Computed values

| compound | symmetry | functional | remark | result |
|---|---|---|---|---|
| TiZn2Sr2N4 | P2_1/m | r²SCAN | - | net moment 0.00 μB/formula unit |
| SnNiLi | Pnma | r²SCAN | - | total magnetic moment 0.00 μB per formula unit |
| SnIr4Ti3HfSb3 | P-43m | r²SCAN | - | magnetic moment 0.00 μB per formula unit |
| AuMnTiP | Pm | r2SCAN+rVV10 | - | magnetic moment per formula unit 0.02 μB |
| Cr2TaNbC4 | P2/m | r²SCAN | another spin order may be lower | total spin moment 4.59 μB/formula unit |
| copper(I) bromide | P4/nmm | r²SCAN | - | total magnetic moment 0.00 μB per formula unit |
| Cu3O4 | P-1 | r2SCAN+U+rVV10 | - | total magnetic moment per formula unit 0.00 μB |
| AlHf4P | P4/mcc | r²SCAN | - | net moment 0.00 μB/formula unit |
| Sc2ZrRu2Zn2 | I4/mmm | PBEsol | - | magnetic moment per formula unit 0.00 μB |
| InY3Te2 | C2/m | r2SCAN+rVV10 | - | total spin moment per formula unit 0.00 μB |
| MoTi3 | Fm-3m | AM05 | - | magnetic moment per formula unit 0.00 μB |
| Sn2InCl5 | I4/mcm | r2SCAN+rVV10 | - | net magnetic moment 0.00 μB per formula unit |
| FeHfSi | Pnma | r²SCAN | - | total magnetic moment 2.00 μB per formula unit |
| LaAu3C3 | P2/m | r²SCAN | - | total spin moment 0.00 μB/formula unit |
| MoGa2 | Fddd | r²SCAN | - | magnetic moment 0.00 μB/formula unit |
| SnV2PbO6 | Fm-3m | r²SCAN | another spin order may be lower | total magnetic moment 2.0 μB per formula unit |
| BaSr2Br6 | P-31m | r²SCAN | - | magnetic moment 0.00 μB/formula unit |
| InKI2 | Pnma | HSE06+D3 | - | net magnetic moment per f.u. 0.00 μB |
| Lu2Se3 | Fddd | r²SCAN | - | total spin moment 0.00 μB/formula unit |
| InPdY | P-62m | PBE | - | magnetic moment 0.00 μB per formula unit |
| FeW3 | R-3m | PBE | another spin order may be lower | total spin moment per formula unit 2.18 μB |
| ZnCuMnP2 | Pmc2_1 | r2SCAN+rVV10 | - | total magnetic moment 0.00 μB/formula unit |
| CoRu2 | P-3m1 | LAK | other calculations of this phase find no net moment | net magnetic moment 3.18 μB per formula unit |
| calcite-type chromium borate | - | LDA+U | other calculations of this phase find no net moment | magnetic moment per formula unit 3.0 μB |